Computed values

## hexagonal magnesia (space group P6$_{3}$/mmc, hexagonal)
DFT-r2SCAN results
total magnetic moment per formula unit: 0.00 μB